Computed values

formula  space group  theory  result
NiTe  R-3m  rVV10  unit cell volume (hexagonal axes) 251.3 Å³; number of atoms in the cell 12
Sc3HgN  Pm-3m  r²SCAN  unit cell volume 86.60 Å³; number of formula units Z 1
W3MoSi8  C2/m  optB88-vdW  unit cell volume 331.3 Å³; number of formula units Z 2
Ni8Y3La  R3m  r²SCAN  unit cell volume (hexagonal axes) 552.6 Å³; number of formula units Z 3
YSrBS4  P2_1/m  r²SCAN  unit cell volume (Z = 2) 293.9 Å³
GeS2  P6_222  GGA-PBE  unit cell volume 273.0 Å³; number of formula units Z 3
AlBiSiO5  C2/c  GGA-PBE  unit cell volume 370.9 Å³; number of atoms in the cell 32
AlIr2TaSr  I-4m2  DFT-LDA  unit cell volume 192.5 Å³; number of atoms in the cell 10
Rh2MnSi  I4/mmm  GGA-PBEsol  unit cell volume (8 atoms) 103.1 Å³
TaTiSn2O6  Pmm2  r2SCAN+rVV10  unit cell volume (Z = 1) 129.2 Å³
BeMg3S2Te2  R3m  GGA-PBEsol  unit cell volume (hexagonal axes) 598.5 Å³; number of formula units Z 3
VFe2O4  Cm  r2SCAN+U  unit cell volume 302.1 Å³; number of formula units Z 4; volume per atom 10.79 Å³